formula & space group & functional & remark & result \\
\hline
cubic Ga$_3$FeLa & Pm$\bar{3}$m & r²SCAN & - & elastic constant (C11) 209 GPa; elastic constant (C12) 12.1 GPa; elastic constant (C44) 28.6 GPa \\
monoclinic Ga$_3$In$_8$ & C2/m & r²SCAN & elastically unstable & elastic constant (C46) -2.7 GPa \\
monoclinic Mg$_2$VO$_7$P & Cm & r²SCAN & - & elastic constant (C46) 2.0 GPa \\
orthorhombic Ga$_3$PSe$_3$ & Pmn2$_1$ & r²SCAN & - & elastic constant (C11) 115 GPa; elastic constant (C12) 8.9 GPa; elastic constant (C13) 29.2 GPa; elastic constant (C22) 90.9 GPa; elastic constant (C23) 28.2 GPa; elastic constant (C33) 71.0 GPa \\